Computed values

La$_6$TeO$_{12}$ (space group R$\bar{3}$, #148)
functional: r2SCAN for the defects, against the other code's G0W0 band edges
p-type doping limit above G0W0's valence-band top: 1.49 eV
n-type doping limit below G0W0's conduction-band bottom: 1.63 eV